With r2SCAN meta-GGA, we obtain for intermetallic YbPdGa (100) (space group #62) (Ga-terminated, with Pd beneath) an E_vac − EF of 4.4 eV.
Calculations on Ba₄NaSb₃O₁₂ (310) (space group #229) (terminated by 2 O (out of 3 O), with Ba₂Sb₂O₂ beneath) with r2SCAN meta-GGA yield an E_vac − EF of 5.0 eV.
Calculations on the (100) surface of Ni₅Sb₂ (nickel antimonide) (space group #12) (terminated by 2 Ni, with NiSb, NiSb, 2 Ni and 2 Ni beneath) with r2SCAN meta-GGA yield an E_vac − EF of 4.4 eV.
With r2SCAN meta-GGA, we obtain for the (212) surface of Mo3Mn (space group P4/mmm) an E_vac − EF of 4.1 eV.
Calculations on the (112) surface of Sc₃NiC₄ (scandium nickel carbide) (space group #71) (C-terminated, with Sc beneath) with r2SCAN meta-GGA yield an E_vac − EF of 3.4 eV.
With r2SCAN meta-GGA, we obtain for intermetallic Zr₅Al₃ (10-11) (space group #193) (Zr-terminated, with Al beneath) an E_vac − EF of 3.5 eV. Experimentally, Zr5Al3 (phase not stated) has a work function of 3 eV (1550 K, approximate).
With WC, we obtain for intermetallic IrSn₂ (311) (space group #225) (film thickness 7.7 Å) an E_vac − EF of 4.6 eV.
Calculations on Ni₃Sb₂As₂ (010) (space group #14) (film thickness 9.5 Å) with BEEF-vdW yield an E_vac − EF of 4.8 eV.
With DFT-LDA, we obtain for a sheet of GeSbGaTe4 (remark: doubtful) an E_vac − EF of 4.9 eV.
Calculations on intermetallic La₅RuPb₃ (0001) (space group #193) (La₂Ru-terminated, with La₃Pb₃ beneath) with r2SCAN meta-GGA yield an E_vac − EF of 2.3 eV.
Calculations on intermetallic Ti₄NiIr₃ (101) (space group #139) (Ti-terminated, with Ir, Ti, Ir, Ti and Ir beneath) with r2SCAN meta-GGA yield an E_vac − EF of 3.5 eV.
Calculations on the (11-20) surface of Ru7Co (space group P-6m2) (6.7 Å film) with r2SCAN meta-GGA (remark: doubtful) yield an E_vac − EF of 4.4 eV.
Calculations on the (101) surface of Hg4CdTeSe4 (space group I-4m2) (ending in Se over Hg and Se) with r²SCAN+rVV10 yield an E_vac − EF of 5.5 eV.
With r2SCAN meta-GGA, we obtain for the (001) surface of Cu₂HgIn₂S₅ (copper mercury indium sulfide) (space group #8) (Cu-terminated, with S beneath) an E_vac − EF of 4.8 eV.
Calculations on the (101) surface of YCo2B2C (space group I4/mmm) (no spin) with GGA-PBEsol yield an E_vac − EF of 3.0 eV.
With r²SCAN+rVV10, we obtain for the (110) surface of La4As3 (space group I-43d) (ending in As over LaAs) an E_vac − EF of 3.3 eV.